First-principles data

Sn₂S₃Se (P-1)
functional: rev-vdW-DF2
volume of the unit cell: 292.4 Å³
number of formula units Z: 2

BaCdAl₂Si (Imm2)
functional: DFT (r2SCAN)
unit cell volume: 235.9 Å³
number of formula units Z: 2

Sr₂OI₂ (Ibam)
functional: DFT (r2SCAN)
volume of the unit cell: 643.2 Å³
number of atoms in the cell: 20

In2AlGaAs3Sb (Pmm2)
functional: DFT (r2SCAN)
conventional cell volume: 216.1 Å³
number of atoms in the cell: 8

ordered Ga₀.₇₅Al₀.₂₅P (Cm)
functional: DFT (LDA)
unit-cell volume: 316.4 Å³
number of atoms in the cell: 16
volume per atom: 19.78 Å³

RuN (P-62m)
functional: PET-OMat-S (machine-learned potential)
volume of the conventional unit cell (Z = 3): 65.04 Å³

ordered Sn₀.₄₃₇₅Ge₀.₃₇₅Si₀.₁₈₇₅ (Pm)
functional: SevenNet-l3i5 (machine-learned potential)
cell volume V: 441.7 Å³
number of atoms in the cell: 16
volume per atom: 27.61 Å³

La₂YGa₃Al₂O₁₂ (I4₁/acd)
functional: DFT (r2SCAN)
cell volume V (Z = 8): 1912 Å³

Nb₂Si₂BiSb (P4mm)
functional: PET-OMat-S (machine-learned potential)
unit cell volume (6 atoms): 115.5 Å³

SrB₄O₇ (Pmn2₁)
functional: HSE06+D3
cell volume (24 atoms): 196.8 Å³
volume per atom: 8.200 Å³

B1-MoN (Fm-3m)
functional: PBE+SOC
unit cell volume: 81.53 Å³
number of atoms in the cell: 8

ordered Ge₀.₁₂₅Si₀.₈₇₅ (Pmm2)
functional: DFT (LDA)
cell volume (8 atoms): 158.5 Å³

Bi₇AsTe₄ (P3m1)
functional: GFN1-xTB (tight binding)
volume of the conventional unit cell (12 atoms): 359.4 Å³
volume per atom: 29.95 Å³

TiMnSb (P4/nmm)
functional: DFT (r2SCAN)
cell volume V (Z = 2): 102.7 Å³
volume per atom: 17.12 Å³

rock-salt SnTe
functional: r²SCAN+D3
volume of the conventional unit cell (8 atoms): 253.3 Å³

B2 RhGa (Pm-3m)
functional: r²SCAN0
volume of the conventional unit cell (Z = 1): 26.42 Å³
volume per atom: 13.21 Å³